Simulation summary

compound & space group & method & result \\
\hline
BiGaSe$_3$ & P2$_1$/m & r2SCAN+rVV10 & cell volume (Z = 2) 290.0 Å³ \\
TaWNiAl & F-43m & PET-OMat-S (machine-learned potential) & cell volume (16 atoms) 242.4 Å³ \\
rutile GeO$_2$ & P4$_2$/mnm & PET-OMAD-S (machine-learned potential) & cell volume (Z = 2) 56.52 Å³ \\
YbPdGe & Imm2 & DFT (r2SCAN) & cell volume (36 atoms) 693.0 Å³; volume per atom 19.25 Å³ \\
In$_2$ScGaO$_6$ & R3 & DFT-PBE & cell volume (hexagonal axes, Z = 3) 361.8 Å³ \\
V$_6$AlSn & P-3 & DFT (r2SCAN) & cell volume 345.7 Å³; number of formula units Z 3; volume per atom 14.40 Å³ \\
Nb$_3$ZrO$_8$ & Cmmm & DFT-PBEsol & cell volume (Z = 2) 246.6 Å³; volume per atom 10.28 Å³ \\
CdAlBiTe & Pca21 & DFT (r2SCAN) & cell volume (Z = 4) 536.5 Å³ \\